Calculated properties

[PBE+D3(BJ)] BiAsSe2 (P3m1, #156): unit-cell volume (Z = 3) = 305.7 Å³
[DFT (r2SCAN)] Cu2AsSe3 (Fdd2, #43): unit-cell volume = 2136 Å³, number of atoms in the cell = 96
[PBEsol+D3(BJ)] RbO4Cl (F-43m, #216): unit-cell volume = 410.9 Å³, number of atoms in the cell = 24
[DFT (PBE)] K2CaXeO6 (Fm-3m, #225): unit-cell volume (40 atoms) = 592.0 Å³